compound  symmetry  case  theory  remark  result
CuGaCl4  P-42c  neutral Cu vacancy, Cu-rich  r2SCAN  -  defect formation energy without geometry optimisation 0.36 eV
C₈H₈CdN₆S₂  P2₁/c, #14  neutral missing nitrogen atom, 4e (0.12, 0.17, 0.44), N-rich environment  r2SCAN+rVV10  -  defect formation energy without geometry optimisation 4.02 eV; change in net magnetic moment 1 μ_B
TlEuS₂  R-3m, #166  neutral missing sulfur atom, S-rich  r2SCAN+rVV10  -  defect formation energy without geometry optimisation 1.63 eV; change in net magnetic moment 0.4 μ_B
Mo₂C  P-31m, #162  neutral missing molybdenum atom, Mo-rich  r2SCAN  -  defect formation energy without geometry optimisation 2.71 eV; change in net magnetic moment 0.0 μ_B
La₃Cu₃Bi₄  I-43d, #220  neutral missing copper atom, Cu-rich  r2SCAN+rVV10  -  defect formation energy without geometry optimisation 0.33 eV
RuNbO₄  I4₁md, #109  neutral missing niobium atom, Nb-rich  r2SCAN  -  defect formation energy without geometry optimisation 12.12 eV; change in net magnetic moment -3 μ_B
parsonsite (Pb₂UO₂(PO₄)₂)  -  neutral missing phosphorus atom, P-rich chemical potentials, position 2i, (x, y, z) = (0.13, 0.97, 0.18)  r2SCAN  -  defect formation energy without geometry optimisation 16.36 eV; change in net magnetic moment 1 μ_B
Nb₂O₂(Se₂O₅)(SeO₃)₂  Pc, #7  neutral missing oxygen atom, 2a site (0.68, 0.25, 0.96), O-rich conditions  r2SCAN  -  defect formation energy without geometry optimisation 2.36 eV; change in net magnetic moment 0.0 μ_B
Y₃CuSnS₇  P6₃, #173  neutral missing sulfur atom, 6c site (0.08, 0.56, 0.74), under S-rich conditions  r2SCAN  -  defect formation energy without geometry optimisation 2.69 eV; change in net magnetic moment 0.0 μ_B
RhPSe  P2₁3, #198  neutral missing rhodium atom, Rh-rich  r2SCAN  -  defect formation energy without geometry optimisation 5.24 eV; change in net magnetic moment 1 μ_B
HoWB4  Pbam  neutral Ho vacancy, Ho-rich  r2SCAN  -  defect formation energy without geometry optimisation 6.07 eV
CdInPS  R3m, #160  neutral missing cadmium atom, Cd-rich  r2SCAN+rVV10  -  defect formation energy without geometry optimisation 3.86 eV
Pb₄(CO₃)Cl₆·H₂O  P2₁/m, #11  neutral missing oxygen atom, 2e (0.75, 0.25, 0.57), O-rich environment  r2SCAN+rVV10  -  defect formation energy without geometry optimisation 6.55 eV; change in net magnetic moment 0.0 μ_B
Co3Sn2  Pnma  neutral Sn vacancy, site 4c at 0.39 0.25 0.65, Sn-rich  r2SCAN  ends as Co on Sn's site beside a vacancy of Co  defect formation energy without geometry optimisation 2.47 eV
orthorhombic perovskite CaCoO₃  Pnma, #62  neutral missing oxygen atom, 4c site (0.48, 0.25, 0.58), under O-rich conditions  r2SCAN+U  -  defect formation energy without geometry optimisation 1.47 eV; change in net magnetic moment 0.6 μ_B
CsAlF₄  P-62m, #189  neutral missing fluorine atom, Wyckoff position 6k (0.16, 0.74, 0.5), F-rich limit  r2SCAN  -  defect formation energy without geometry optimisation 6.94 eV; change in net magnetic moment 1 μ_B